Computed values

Ni$_{3}$PdPt$_{2}$ in P2/m (at the lattice parameters of Co$_{2}$PdNi$_{3}$) was studied in OFR2, where its total magnetic moment per atom equals 0.43 μ_B/atom.